Formula  Space group  System  Method  Remark  Result
monoclinic GeCl<sub>2</sub>·2H<sub>2</sub>O  P2<sub>1</sub>/c  -  r²SCAN+rVV10  -  number of electrons in occupied 1s states per H atom 0.4; band center ε_1s − E<sub>VBM</sub> of occupied H states -7.79 eV; number of electrons in occupied 3p states per Cl atom 5.4; band center ε_3p − E<sub>VBM</sub> of occupied Cl states -1.81 eV
monoclinic La<sub>3</sub>Sc<sub>5</sub>O<sub>12</sub>  Pm  -  HSE06  -  net magnetic moment μ 0.0 Bohr magnetons per atom
monoclinic AlHF<sub>2</sub>  C2/c  temperature: 300  r2SCAN  -  largest eigenvalue of κ<sub>lat</sub> (r2SCAN, phonon BTE, T = 300 K) 24.36 W/(m·K); average lattice thermal conductivity κ<sub>L</sub> at room temperature without isotope scattering (Boltzmann transport equation, r2SCAN) 20.97 W/(m·K); relative weight of four-phonon processes in the scattering of heat-conducting phonons at room temperature (r2SCAN Boltzmann transport) 11.4 %; Λ at κ<sub>cum</sub>/κ<sub>L</sub> = 0.5 (r2SCAN phonon BTE, 300 K) 14.2 nm; κ<sub>L</sub> along a at room temperature (BTE, r2SCAN) 20.42 W/(m·K); b-axis lattice thermal conductivity at room temperature from the Boltzmann transport equation with r2SCAN 19.01 W/(m·K)
orthorhombic Fe<sub>4</sub>Se<sub>5</sub>  Cmcm  -  PBEsol  not the ground state  ΔH<sub>f</sub> -0.1 eV atom⁻¹
tetragonal Cd<sub>2</sub>GeSe<sub>4</sub>  I-4  -  WC  -  calculated min. direct gap 0.727 eV
rhombohedral Mn<sub>3</sub>V(PO<sub>4</sub>)<sub>6</sub>  R3  -  r²SCAN+U  -  avg. Bader charge (Mn) 2.17 e; avg. Bader charge (V) 2.51 e; avg. Bader charge (P) 3.90 e; avg. Bader charge (O) -1.35 e
orthorhombic LaAu<sub>3</sub>Sn<sub>2</sub>  Immm  -  r2SCAN  -  L* value 83; color coordinate a* 1; color parameter b* 7; colour coordinate C* (CIELAB) 7
rhombohedral Ge<sub>2</sub>LaNbO<sub>6</sub>  R3  -  r²SCAN+rVV10  -  lowest zone-centre optic mode frequency (negative when imaginary) -53.35 cm⁻¹
V6MoSi  Pm-3  -  r2SCAN  -  shear modulus μ 74.6 GPa; Young's modulus E 200 GPa; negative ratio of transverse to axial strain 0.34; density 6.66 g/cm³; inverse volume compressibility 206 GPa; universal elastic anisotropy (A<sub>U</sub>) 0.00
cubic SrTiO3  Pm-3m  Ti on Sr's site  r²SCAN with HSE06 band edges  further charges may be stable; The perfect crystal gains by a distortion that a defect or a carrier set off in another calculation, so it is probably unstable at 0 K, and these numbers are for the undistorted form  ZPL position for hole capture by a center of charge +1 2.64 eV; lattice reorganization energy λ (h⁺ capture, initial q = +1) 0.85 eV; average phonon energy for hole capture in charge state +1 68 meV; Huang–Rhys factor S (lower bound, hole capture, q = +1) 12.6; classical barrier height E<sub>b</sub> for nonradiative h⁺ capture at q = +1 0.93 eV; peak photon energy emitted if hole capture by the +1 charge state is radiative 1.78 eV
Pr2CoSi  R3m  -  r²SCAN+rVV10  -  interlayer sliding barrier 1.97 meV Å⁻²; sliding energy barrier (higher value if there are two interlayer gaps) 1.97 meV Å⁻²
orthorhombic CdBeSe<sub>2</sub>  Pmn2<sub>1</sub>  -  r2SCAN  signs depend on the cell's orientation  ionic part of the EO coefficient r<sub>23</sub> -0.26 pm/V; ionic part of the EO coefficient r<sub>42</sub> -0.04 pm/V; ionic part of the EO coefficient r<sub>51</sub> 0.17 pm/V; ionic part of the EO coefficient r<sub>13</sub> -0.13 pm/V; ionic part of the EO coefficient r<sub>33</sub> -0.20 pm/V
tetragonal CsK<sub>2</sub>MnCl<sub>5</sub>  I4/mcm  -  r²SCAN+U+rVV10  -  separation of the two highest valence bands in the VBM spin channel 0.00 eV
monoclinic BaNiNpO<sub>6</sub>  C2  -  r²SCAN+U  -  hull distance 165 meV/atom; density 6.26 g/cm³
AgTeO3  P21/c  -  r²SCAN + SOC  -  valence-band spin-splitting energy 0.00 meV; linear spin-splitting coefficient for holes 0.00 eV Å; conduction band spin-splitting energy 0.00 meV; spin-splitting coefficient α<sub>CB</sub> 0.00 eV Å
orthorhombic LaPd<sub>6</sub>Au<sub>5</sub>  Immm  -  r2SCAN  -  real part of the dielectric function at 633 nm -2.3; dielectric loss factor ε″ at 633 nm wavelength 20
rhombohedral RbBiF<sub>6</sub>  R-3  negative charge carriers (e⁻)  r²SCAN + SOC  -  thermoelectric power (TEP) at 600 K with doping of 1e+18 per cubic centimetre -609 μV K⁻¹; thermoelectric power (TEP) at 600 K with doping of 1e+19 per cubic centimetre -412 μV K⁻¹; thermoelectric power (TEP) at 600 K with doping of 1e+20 per cubic centimetre -221 μV K⁻¹; thermoelectric power (TEP) at 600 K with doping of 1e+21 per cubic centimetre -71 μV K⁻¹
Fd-3m SrPd<sub>2</sub>(100) on a F-43m InP(110) substrate  -  -  r²SCAN+rVV10 with HSE06 band edges  this method failed a lab check: a barrier's change between two metals on one substrate  barrier height Φ<sub>Bn</sub> 0.547 eV; barrier height Φ<sub>Bp</sub> 0.835 eV
monoclinic AgCuIn<sub>2</sub>Te<sub>2</sub>S<sub>2</sub>  C2  -  r²SCAN+rVV10  -  calculated electronic band gap 0.4 eV
triclinic ZrBr<sub>2</sub>  P-1  -  r²SCAN+rVV10 and HSE06  -  clamped-ion dielectric permittivity ε(∞) 5.99; vibrational part of the static dielectric constant 1.82; index of refraction (n) 2.45; double refraction 0.332; reflectance R (hν < E<sub>g</sub>) 0.176; electronic part of the polarisability (α<sub>el</sub>) 12.3 Å³ per formula unit
orthorhombic V<sub>3</sub>Fe<sub>4</sub>Ga  Pmmm  -  rVV10  -  volumetric magnetocrystalline anisotropy K<sub>mc</sub> (positive for easy axis, negative for easy plane) -0.072 MJ/m³; M<sub>orb</sub> for the most magnetic atomic species 0.009 μB; Poisson's ratio (Voigt–Reuss–Hill average) 0.322; isotropic aggregate V<sub>P</sub> 6.529 km/s; speed of sound (shear waves, polycrystal) 3.345 km/s; Debye temperature Θ<sub>D</sub> from the average sound velocity 487.6 K
monoclinic K<sub>2</sub>N<sub>2</sub>Se  C2/c  -  r²SCAN+rVV10  -  EFG V<sub>zz</sub> (K) -1.07 ×10²¹ V/m²; asymmetry parameter of the electric field gradient at K 0.26; magnitude of the K quadrupole coupling constant 1.57 MHz; highest K NQR frequency 0.792 MHz; EFG V<sub>zz</sub> (N) -10.4 ×10²¹ V/m²; asymmetry parameter of the electric field gradient at N 0.00
ε-Zn(OH)<sub>2</sub>  -  -  r2SCAN  -  max. thickness-shear k² 0.4 %; highest transverse thin-film piezoelectric coefficient e<sub>31</sub>,f 0.11 C/m2; energy-harvesting figure of merit FOM_max 0.26 GPa
orthorhombic GdAu  Cmcm  -  r2SCAN  -  shear modulus μ 24 GPa; Young's modulus E 65 GPa